DFT results

compound; symmetry; system; method; remark; result; experiment
high-temperature clinoenstatite (MgSiO3); C2/c; Ce on Mg's site, site 4e at 0 0.74 0.25; r²SCAN with HSE06 band edges; further charges may be stable; emission bandwidth at 300 K for electron capture by a center of charge +2 0.72 eV; -
orthorhombic HfNiSi; Pnma; electron transport; r²SCAN with spin–orbit coupling; The undoped crystal's own electrons and holes change the coefficient by 10 μV/K or more up to 10²¹ per cm³ at 300 K, up to 10²¹ at 600 K and up to 10²¹ at 900 K, and the second set's often at heavier doping and lower temperature too. Those values hang on the overlap, and on giving electrons and holes the same relaxation time. HSE06 gives these bands no gap; "maximum power factor per unit relaxation time (PF/τ) at 300 K 19 ×10¹⁰ W/(m K² s); maximum power factor per unit relaxation time (PF/τ) at 600 K 37 ×10¹⁰ W/(m K² s); maximum power factor per unit relaxation time (PF/τ) at 900 K 37 ×10¹⁰ W/(m K² s)"; -
CaLaCoFeO6; Pc; -; r²SCAN+U; -; "DOS effective mass m_d* of the conduction band 1.9 m_e; effective density of states for electrons at T = 300 K 6.4e+19 per cm³; energy of the next same-spin conduction band above the lowest conduction band 0.00 eV; absolute energy difference between the majority- and minority-spin conduction band edges 0.47 eV; hole mass 0.61 m_e; hole density-of-states effective mass 1.3 m_e"; -
enargite-type copper selenophosphate; -; -; r²SCAN; -; "temperature coefficient of the valence band edge at 300 K (fixed lattice) -0.09 meV/K; ZPR_v at fixed lattice constants 1 meV; electron–phonon renormalisation of the valence band maximum at 300 K with fixed lattice parameters -25 meV"; -
tetragonal Y2Pd3GaGe4; P-4m2; -; r²SCAN; -; "reflectance (λ = 450 nm) 52 %; reflectance (λ = 550 nm) 48 %; reflectance (λ = 633 nm) 53 %; reflectance (λ = 650 nm) 53 %"; -
In2S2Se; R-3m; -; PET-OMat-S+D3(BJ) (machine-learned potential); -; softest optical mode frequency at q = 0 (negative if unstable) -45.01 cm⁻¹; -
hexagonal NdAgHg; P-6m2; -; r²SCAN+rVV10; -; "mass density 10.64 g cm⁻³; signed distance to the hull of all other phases (positive above) -6 meV/atom; density of states at the Fermi level 0.44 per eV per atom"; -
cubic PtSi2; Fm-3m; -; r²SCAN; -; "stiffness matrix element C11 189 GPa; stiffness matrix element C12 158 GPa; stiffness matrix element C44 28.4 GPa"; -
hexagonal SnNbSe2; P-6m2; -; r²SCAN+rVV10; -; formation energy per atom -0.78 eV atom⁻¹; -
orthorhombic IrB2 (iridium diboride); Pmmn; -; WC; -; electronic DOS in a window of about ±0.2 eV centered on the Fermi energy 0.269 states/eV per atom; -
monoclinic Mg17IrZn11; Cm; -; r²SCAN; -; DOS(E_F) 0.28 per eV per atom; -
MnAs (10-10) [P6_3/mmc]/Mg2Si (111) [Fm-3m]; -; -; r²SCAN+rVV10; this method failed a lab check: work of separation; work of separation 0.91 J/m2; -
trigonal CuIn2SnBi; P3m1; -; MACE-MPA-0 (machine-learned potential); -; softest optical mode frequency at q = 0 (negative if unstable) 46.36 cm⁻¹; -
hexagonal Rb3U3Ge2O13; P-62c; -; r²SCAN+U; -; "DOS effective mass m_d* of the conduction band 7.3 m_e; effective density of states for electrons at T = 300 K 5e+20 per cm³; energy of the next same-spin conduction band above the lowest conduction band 0.00 eV; hole density-of-states effective mass 32 m_e; N_v at 300 K 4.5e+21 per cm³; energy separation to the next valence band of the same spin 0.02 eV"; -
tetragonal Ni4AgAl5; P4/mmm; neutral V_Ag defect, 40-atom supercell; BLYP; -; electronic DOS in a window of about ±0.4 eV centered on the Fermi energy 0.361 states/eV per atom; -
monoclinic BaBON; P2_1/c; -; r²SCAN shifted to the HSE06 gap; -; "optical absorption edge at 1 μm⁻¹ (direct transitions only) 4.40 eV; computed absorption edge offset above E_g 0.33 eV; optical absorption edge at 10 μm⁻¹ (direct transitions only) 5.31 eV; α_direct at λ = 589 nm 0.00 per μm; ideal solar cell efficiency for a 0.5 μm thick absorber with direct absorption only 0.0 %"; -
orthorhombic TlCdCl3 (thallium cadmium chloride); Pnma; electron transport; r²SCAN with spin–orbit coupling; -; "Seebeck coefficient at 600 K and a carrier concentration of 1e+18 cm⁻³ -603 uV/K; Seebeck coefficient at 600 K and a carrier concentration of 1e+19 cm⁻³ -404 uV/K; Seebeck coefficient at 600 K and a carrier concentration of 1e+20 cm⁻³ -207 uV/K; Seebeck coefficient at 600 K and a carrier concentration of 1e+21 cm⁻³ -53 uV/K"; -
monoclinic InGaSe3; Cc; -; r²SCAN+rVV10; -; bulk modulus B_0 34 GPa; -
monoclinic Ag5Cu3(PO4)4; C2/c; -; HSE; -; "max. abs. magnetic moment per Cu atom (within atomic spheres) 0.78 μB; max. abs. magnetic moment per Ag atom (within atomic spheres) 0.36 μB; max. abs. magnetic moment per O atom (within atomic spheres) 0.13 μB"; -
cubic Cs4CaU3O12; Im-3m; -; r²SCAN; -; "electric field gradient V_zz at Cs 5.90 ×10²¹ V/m²; EFG asymmetry parameter η at the Cs site 0.00; magnitude of the Cs quadrupole coupling constant 0.489 MHz; highest Cs NQR frequency 0.105 MHz; electric field gradient V_zz at Ca 0.00 ×10²¹ V/m²; electric field gradient V_zz at U 27.2 ×10²¹ V/m²"; -
hexagonal ordered Hf0.5Zr0.5P; P6_3mc; -; r²SCAN; -; "interband imaginary permittivity ε″ at 0.5 eV 47; interband imaginary permittivity ε″ at 0.75 eV 39; interband imaginary permittivity ε″ at 1 eV 33; interband imaginary permittivity ε″ at 1.25 eV 30; interband imaginary permittivity ε″ at 1.5 eV 26; interband imaginary permittivity ε″ at 2 eV 19"; -
monoclinic TiMoPt2; P2_1/m; -; r²SCAN; -; atomic volume 15.3 Å^3/atom; -
rhombohedral boron carbide; -; -; r²SCAN; -; "E above hull 78 meV/atom; E_coh 6.52 eV atom⁻¹; mass density 2.49 g cm⁻³"; cohesive energy = 3020 kJ/mol, or 6.26 eV per atom, density = 2.5 g/cm³ (fibre)
triclinic AgBi3O2(PO4)2; P1; -; r²SCAN; -; "DOS effective mass m_d* of the conduction band 2.6 m_e; effective density of states for electrons at T = 300 K 1.1e+20 per cm³; splitting between the lowest and second-lowest conduction bands 0.57 eV; hole mass 2.8 m_e; hole density-of-states effective mass 4.0 m_e; N_v at 300 K 2e+20 per cm³"; -
Ba2ScMoO6; I4/mmm; -; r²SCAN+U; -; atomic volume 13.8 Å^3/atom; -
In3AlP2As2; Fmm2; -; HSE; -; "mass density 4.751 g cm⁻³; ⟨d_NN⟩ 2.473 Å; a-axis lattice constant 8.310 Å; b lattice parameter 8.338 Å; c-axis lattice parameter 11.77 Å; mean nearest-neighbour (NN) distance of indium for a coordination number of 4 2.593 Å"; -
orthorhombic ordered Sn0.875Ge0.125O2; Immm; -; r²SCAN; -; "stiffness matrix element C44 95.5 GPa; stiffness matrix element C55 109 GPa; stiffness matrix element C66 41.3 GPa"; -
monoclinic PdAgZn4; C2/m; -; r²SCAN; -; "G-modulus 30.0 GPa; Young's modulus of elasticity 83.0 GPa; Poisson's ratio 0.38; mass density 9.10 g cm⁻³; hydrostatic bulk modulus 117 GPa; universal anisotropy index (5G_V/G_R + K_V/K_R − 6) 14"; -
tetragonal AgInGeSe4; I-4; at 300 kelvin; r²SCAN+rVV10; -; "cutoff frequency for 50% of the phonon heat transport 22 cm⁻¹; cutoff frequency for 90% of the phonon heat transport 54 cm⁻¹"; -
tetragonal TaMo2; I4/mmm; -; the RPA on the bulk modulus (on r²SCAN's orbitals); -; B_0 (RPA) 250 GPa; -
PtInF6; P-1; -; r²SCAN; -; "computed smallest valence-to-conduction band separation at the same k-point 1.38 eV; computed band gap including spin-orbit coupling 1.28 eV"; -
I4/mcm Hf2Ge(101) on Fm-3m Cu(111), fit 2; -; -; r²SCAN+rVV10; -; "work of separation 3.07 J/m2; minimum atom–atom distance between film and substrate 2.37 Å; work function difference (Hf2Ge minus Cu) -1.33 eV"; -